First-principles data

theta-alumina [No. 12], Mg_Al; PBE0; (+/0) CTL above the VBM 0.56 eV; (0/-) CTL above the VBM 0.95 eV [experiment: Al2O3 (phase not stated): defect level above the valence band 0.7 eV (for Mg, acceptor on Al site, hole release energy)]
Cs2I4Se [No. 139], +1.5% biaxial strain parallel to (001); DFT-r2SCAN; wavenumber of the lowest-lying optical phonon at the Brillouin zone centre (negative if imaginary) 16.52 cm-1; ε∞ (isotropic average) 3.472; long-wavelength index of refraction (isotropic average) 1.863
Fe3Se [No. 63]; optB88-vdW; magnetization M 1.95 μ_B/atom
PdRhScY [No. 216]; DFT-r2SCAN; ⟨V_Bader⟩(Y) 14.2 Å³; ⟨V_Bader⟩(Sc) 11.3 Å³; ⟨V_Bader⟩(Rh) 26.0 Å³; ⟨V_Bader⟩(Pd) 24.3 Å³
Al2AuGeSr [No. 107], at the lattice parameters of SrAuIn2Ge; BEEF-vdW; electronic density of states near the Fermi level (within about 0.2 eV) 0.346 states/eV per atom
CaPt4Sc3 [No. 123]; DFT-r2SCAN; bare intraband plasma frequency ħω_p 6.02 eV; lowest principal unscreened plasma frequency 5.05 eV; lowest-energy plasmon 11.55 eV; LSPR quality factor −ε′/ε″ (λ = 633 nm) 0.84; solar absorptance αs (opaque) 34 %; visible transmittance T_vis at a film thickness of 10 nm 46 %
AgYZn11 [No. 12]; DFT-r2SCAN; real part of the relative permittivity at 633 nm -6.5; imaginary permittivity ε″ at 633 nm 26
K3Mn2O8 [No. 166]; DFT-HSE06; theoretical minimum direct band gap 0.33 eV
Ge2O7Sr3 [No. 139], 600 K; DFT-r2SCAN; frequency at which the normalised accumulated lattice thermal conductivity for 100 nm crystallites reaches 50% 100 cm-1; frequency at which the normalised accumulated lattice thermal conductivity for 100 nm crystallites reaches 90% 380 cm-1
ordered Mg0.4Zn0.6S (100) [No. 44], 5.8 Å thick film; DFT (LDA); conduction band minimum below the vacuum level 3.57 eV
BrI5K6 [No. 12]; r2SCAN+rVV10; ΔE_hull 4 meV/atom; cohesive energy of the solid 2.93 eV per atom; ρ 3.16 g/cm^3; SOC-corrected formation energy -1.724 eV per atom
CuO3Pt [No. 65]; DFT-r2SCAN; d ln μ/d ln V of the magnetic moment μ 0.06; incompressibility K 212 GPa
LuInAl2O6 [P-3m1]; DFT-r2SCAN; cell volume per atom 11.1 A^3/atom
AgBaMg4 [No. 51]; DFT-r2SCAN; enthalpy of formation -0.12 eV per atom
C-type Dy2O3, In at the Dy position, site 8a at 0 0 0, in the growth that favours it most; r2SCAN with HSE06 band edges; E_form at the VBM (q = 0) 0.30 eV; E_form at the VBM (q = -1) 5.39 eV; E_form at the VBM (q = -2) 9.78 eV
Ga2NSc6 [No. 225], +1% biaxial strain parallel to (001); OFR2; electronic density of states near the Fermi level (within about 0.2 eV) 0.947 states/eV per atom